B(C(F)(F)C(F)(F)F)FCl (T = 150 °C) | B3LYP-D3(BJ) | ETS(oxide): 0.05 eV | ΔE of reaction on oxide: -0.78 eV
SiMe3(NHtBu), 150 °C | B3LYP-D3(BJ) | ETS(oxide): 0.42 eV | ΔE of reaction on oxide: -0.84 eV